{"formula": "hexagonal Fe₂GaC", "sg": "P6̄m2", "case": "-3% biaxial strain in (101̄0), no Poisson relaxation", "xc": "DFT-r2SCAN", "net magnetic moment μ [μB/atom]": 0.00}
{"formula": "hexagonal Ti₂Nb₃N₅", "sg": "P6̄m2", "xc": "LDA (VWN)", "net magnetic moment μ [μB/atom]": 0.00}
{"formula": "tetragonal Ca₅Au₂Bi", "sg": "I4/mcm", "xc": "DFT-r2SCAN", "net magnetic moment μ [μB/atom]": 0.04}
{"formula": "tetragonal Sr₂NiRhO₆", "sg": "I4/m", "xc": "r2SCAN+U", "net magnetic moment μ [μB/atom]": 0.00}
{"formula": "hexagonal Hf₂TaMn₃", "sg": "P6₃/mmc", "xc": "DFT-r2SCAN", "net magnetic moment μ [μB/atom]": 0.00}
{"formula": "Bi2FeGaO6", "sg": "Pc", "xc": "r2SCAN+U", "net magnetic moment μ [μB/atom]": 0.00}
{"formula": "trigonal Ga₂NpF₆", "sg": "P3̄m1", "xc": "r2SCAN+rVV10", "net magnetic moment μ [μB/atom]": 0.00}
{"formula": "monoclinic AuCrTiMoO₆", "sg": "P2₁/c", "xc": "r2SCAN+U", "net magnetic moment μ [μB/atom]": 0.00}
{"formula": "rhombohedral VMoCl₆", "sg": "R3̄", "xc": "DFT-r2SCAN", "net magnetic moment μ [μB/atom]": 0.62}
{"formula": "Sc2Rh2O7", "sg": "Fd-3m", "xc": "DFT-r2SCAN", "net magnetic moment μ [μB/atom]": 0.18}
{"formula": "monoclinic CuZnF₄", "sg": "C2/c", "xc": "r2SCAN+U", "net magnetic moment μ [μB/atom]": 0.00}
{"formula": "hexagonal AlHf₃N₂", "sg": "P6₃/mmc", "xc": "DFT-r2SCAN", "net magnetic moment μ [μB/atom]": 0.00}
{"formula": "trigonal Ca₂CoO₃", "sg": "P3̄m1", "case": "at the lattice parameters of Ca₂MnO₃", "xc": "DFT-r2SCAN", "net magnetic moment μ [μB/atom]": 0.50}
{"formula": "monoclinic KEuPSe₄", "sg": "P2₁/m", "xc": "DFT-r2SCAN", "net magnetic moment μ [μB/atom]": 1.00}
{"formula": "triclinic SrCuC", "sg": "P1", "xc": "DFT-r2SCAN", "remark": "the magnetic order is undecided", "net magnetic moment μ [μB/atom]": 0.01}
{"formula": "RbTaO3", "sg": "Pm-3m", "xc": "DFT-HSE06", "net magnetic moment μ [μB/atom]": 0.00}